Computed values

Fe1 O8 Rh3 in Immm | r²SCAN (remark: the magnetic order is undecided) | magnetic moment 0.4 μB per formula unit
X2-lutetium monosilicate | r2SCAN+rVV10 | magnetic moment per formula unit 0.00 μB
La1 Li2 Pa1 Te4 in P2/m | r2SCAN+rVV10 | magnetic moment per formula unit 0.00 μB
caesium tellurite (Cs2TeO3) in P-3m1 | r²SCAN | net magnetic moment per formula unit 0.00 μB
Ir1 Ni3 Si4 Zr2 in P-4m2 | r²SCAN | net magnetic moment per formula unit 0.00 μB
BeGeW2Te6 in Cmmm | r2SCAN+rVV10 | net moment 0.00 μB/formula unit
Al2 B2 Fe3 in Cmmm | r²SCAN (remark: other calculations of this phase find no net moment) | magnetic moment 2.33 μB per formula unit
Ge1 Y1 in I4_1/amd | r²SCAN (remark: the magnetic order is undecided) | magnetic moment per formula unit 0.2 μB
caesium metaphosphate (CsPO3) in P2_1/c | r²SCAN | magnetic moment per formula unit 0.00 μB
Cd3 Mn1 Te4 in Pmm2 | r2SCAN+rVV10 | magnetic moment 0.00 μB per formula unit
As1 O2 Tl1 in Pbcm | r2SCAN+rVV10 | total magnetic moment 0.00 μB/formula unit
RbU2O6 in Imma | r2SCAN+U | magnetic moment per formula unit 0.00 μB
Mg1 Pt8 Rh2 in C2/m | r²SCAN | total spin moment per formula unit 1.5 μB
Mn3 Ni1 Se6 in R-3 | GGA-PBEsol (remark: another spin order may be lower) | magnetic moment 8.44 μB per formula unit
manganese silicon nitride (MnSiN2) in R-3m | vdW-DF-C09 (remark: not the ground state) | total magnetic moment per formula unit 0.00 μB
disilver selenide (Ag2Se) in Im-3m | GGA-PBE | net magnetic moment 0.00 μB/formula unit
Ca1 O6 Pt1 Ra2 in Fm-3m | r²SCAN | total magnetic moment 2.0 μB/formula unit
Cu1 Gd3 O6 in P-1 | r2SCAN+U | total magnetic moment 0.00 μB per formula unit
Hf5 Mg1 N6 in C2/m | GGA-PBEsol | total spin moment 0.00 μB/formula unit
O14 Si4 Sr1 Ta2 in Pc | r²SCAN | magnetic moment 0.00 μB per formula unit
In1 Sn1 Zr1 in I4_1/amd | r²SCAN | total magnetic moment 0.00 μB per formula unit
C1 Cu3 Mn9 N2 in P-3m1 | GGA-PBEsol (remark: doubtful; another spin order may be lower) | net magnetic moment 18.41 μB/formula unit
Rh1 Si2 Y2 in C2/m | r2SCAN+rVV10 | net moment 0.58 μB/formula unit
barium disulfide (BaS2) in C2/c | r2SCAN+rVV10 | net magnetic moment per formula unit 0.00 μB